DFT results

Na₃AuCl₆ (P2₁/c, #14) by r2SCAN+rVV10 → mean atoms-in-molecules (AIM) basin volume for Na 9.8 Å³, mean atoms-in-molecules (AIM) basin volume for Au 19.3 Å³, mean atoms-in-molecules (AIM) basin volume for Cl 31.7 Å³
Fm-3m Pd(110) on Fd-3m La2Zr2O7(110) by r2SCAN+rVV10 with HSE06 band edges (remark: this method failed a lab check: a barrier's change between two metals on one substrate) → Schottky barrier Φn 2.50 eV, Schottky barrier Φp 3.04 eV